Computed values

Within r2SCAN meta-GGA, KAc2RuO5 [P4/mbm] is found to have a field gradient Vzz (Ru) of 14.5 ×10²¹ V/m², a field gradient's asymmetry (Ru) of 0.21, a quadrupole coupling size (Ru) of 161 MHz and a highest NQR line (Ru) of 47.9 MHz. Within r2SCAN+rVV10, BAsO₃ [P2₁/c] (at 300 kelvin) is found to have a cubic forces at classical thermal displacements percent of harmonic of 13, a four phonon percent of heat carrying phonons scattering of 21 and a tunnelling percent of conductivity of 12. Within r2SCAN+rVV10 with HSE06 band edges, the point defect Teᵢ in Mg₂HgTe₃ [Cc] (remark: further charges may be stable) is found to have a transition level above valence band (+3/+2) of 0.04 eV, a transition level below conduction band (+3/+2) of 2.04 eV, a transition level above valence band (+2/0) of 0.36 eV and a transition level below conduction band (+2/0) of 1.72 eV. Within HSE06 hybrid DFT, IrBr2Cl [C2/m] is found to have a calculated band gap of 2.94 eV. InAlSeS [P3m1] was studied in HSE06+D3, where its calculated band gap equals 2.21 eV. Within mBEEF, a (110)-oriented ZrTiMoPd surface [F-43m] (9.1 Å slab) is found to have a calculated band gap of 0.00 eV. TiPtSi [Pnma] was studied in r2SCAN meta-GGA, where its compliances at 0 K (S11) equals 4.53 1/TPa, its compliances at 0 K (S22) equals 4.80 1/TPa, its compliances at 0 K (S33) equals 3.50 1/TPa, its compliances at 0 K (S12) equals -1.75 1/TPa, its compliances at 0 K (S13) equals -0.85 1/TPa and its compliances at 0 K (S23) equals -1.29 1/TPa. Within r2SCAN meta-GGA, BaNiIn3 [I4mm] is found to have a mean Bader charge (Ba) of 1.21 e, a mean Bader charge (Ni) of -0.60 e and a mean Bader charge (In) of -0.20 e. Within r2SCAN+rVV10 with HSE06 band edges, Bi vacancy in rhombohedral Bi2Te3 [R-3m] is found to have a transition level above valence band (+1/-3) of 0.30 eV and a transition level below conduction band (+1/-3) of 0.55 eV. Ni₅Zn [C2/m] was studied in r2SCAN meta-GGA, where its mean Bader charge (Ni) equals -0.05 e and its mean Bader charge (Zn) equals 0.27 e. Within HSE06+BSE, Ca₄H₃F₅ [P-43m] is found to have a binding energy of the lowest direct exciton of 2.084 eV, an energy of the lowest bright exciton of 4.726 eV, an onset of strong absorption (10 per μm) of 4.517 eV, a reflectance at 589 nm of 7.033 % and a refractive index at 589 nm of 1.722. Ca₂MnSbO₆ [P-1] was studied in HSE06 hybrid DFT, where its sizes of the largest moments within atomic spheres (Mn) equals 3.34 μB. Within r2SCAN+rVV10, a (100)-oriented InSbS surface [C2/m] (outermost layer S, subsurface Sb, from the bulk band edges) is found to have a surface electron affinity of 4.00 eV. Within r2SCAN+rVV10, C₇H₇IO₃ [P2₁/c] is found to have an electrons per atom (filled shells, C 2p) of 2.6, a band centre from the valence band top (filled shells, C 2p) of -5.09 eV, an electrons per atom (filled shells, H 1s) of 0.7, a band centre from the valence band top (filled shells, H 1s) of -5.46 eV, an electrons per atom (filled shells, O 2p) of 4.5 and a band centre from the valence band top (filled shells, O 2p) of -3.79 eV. Ca₄Bi₂O₉ [P-3c1] was studied in r2SCAN with spin–orbit coupling, where its valence spin splitting equals 0.00 meV, its valence spin splitting coefficient α equals 0.00 eV Å, its conduction spin splitting equals 0.00 meV and its conduction spin splitting coefficient α equals 0.00 eV Å. the cubic FeNi₃(100)/cubic KNiF₃(100) contact was studied in r2SCAN+rVV10 with HSE06 band edges (remark: this method failed a lab check: a barrier's change between two metals on one substrate), where its electron barrier equals 2.30 eV and its hole barrier equals 3.94 eV. Pb substituting for V in V2AlC MAX phase [P63/mmc] (6.25% Pb) was studied in HSE06 hybrid DFT, where its density of states within about 0.4 eV of the Fermi level equals 0.388 states/eV per atom. Within r2SCAN+U, RbTlNpF₆ [P-31c] is found to have a field gradient Vzz (F) of 3.22 ×10²¹ V/m² and a field gradient's asymmetry (F) of 0.29. Within r2SCAN+rVV10, NaZnSbS₃ [P2₁/m] is found to have a quadrupole coupling size (Zn) of 6.97 MHz, a highest NQR line (Zn) of 2.08 MHz, a field gradient Vzz (Sb) of -24.2 ×10²¹ V/m², a field gradient's asymmetry (Sb) of 0.10, a quadrupole coupling size (Sb) of 317 MHz and a highest NQR line (Sb) of 95.0 MHz. NbV₈Mo₃ [P3m1] was studied in r2SCAN meta-GGA, where its mean Bader charge (Nb) equals 0.61 e, its mean Bader charge (V) equals 0.07 e and its mean Bader charge (Mo) equals -0.38 e. Within r2SCAN+D3(BJ), the point defect V_Sn× (site 1 of 3) in MgSn₃Zn₂O₆ [Cm] (24 atoms per supercell, pure elements as reference) is found to have a formation energy of 5.21 eV. Li₃Cr₂VO₆ [C2/m] was studied in HSE06 hybrid DFT, where its sizes of the largest moments within atomic spheres (Cr) equals 2.44 μB and its sizes of the largest moments within atomic spheres (V) equals 1.51 μB. Within r2SCAN+U, CsBe₂UCl₈ [R-3] is found to have a band centre from the valence band top (filled shells, Cl 3p) of -3.72 eV. Within r2SCAN meta-GGA, FrK4F5 [C2/m] is found to have a formation energy of -2.87 eV per atom. HfTa₂ [P6₃/mmc] was studied in r2SCAN meta-GGA, where its reflectance (450 nm) equals 59 %, its reflectance (550 nm) equals 56 %, its reflectance (633 nm) equals 56 % and its reflectance (650 nm) equals 56 %. Within r2SCAN+D3(BJ), AgTe₂O₅ [C2/c] is found to have a density of states within about 0.4 eV of the Fermi level of 0.244 states/eV per atom. The 119Sn Mössbauer spectrum of Cs2HgSnCl6 [Fm-3m] was studied in r2SCAN+rVV10, where its isomer shift against CaSnO3 or SnO2 (Sn) equals 4.05 mm/s and its quadrupole splitting (Sn) equals 0.00 mm/s. Within r2SCAN meta-GGA, a (11-2)-oriented lanthanum diarsenide surface [P2₁/c] is found to have a surface energy of 0.68 J/m². Within r2SCAN meta-GGA, La4Rh7Bi6 [Im-3m] is found to have a plasma energy of 2.5 eV, a root mean square Fermi speed of 0.31 ×10⁶ m/s, a coupling weighted logarithmic mean phonon energy of 9.1 meV, a coupling weighted root mean square phonon energy of 11 meV, a lambda times mean square phonon energy of 60 meV² and a phonon energy below which half of lambda lies of 8.5 meV. Pb2SeTe [P4/nmm] (+1.6% biaxial strain in the (001) plane) was studied in SOGGA, where its lowest optical phonon at the zone centre (negative if imaginary) equals -35.52 cm⁻¹. Within r2SCAN+U, Tb2CuB8O16 [P21/c] (remark: 4f levels left out) is found to have an energy above hull of 23 meV/atom, a density of 4.52 g/cm³ and a net moment without 4f moments of 1 μB per formula unit. Within r2SCAN+rVV10, CaIn₂Te₄ [I422] is found to have a gap slope with pressure of -29.4 meV/GPa, a calculated gap slope with log volume of 0.84 eV, a calculated least direct gap slope with log volume of 0.18 eV and a hydrostatic bulk modulus of 28.7 GPa.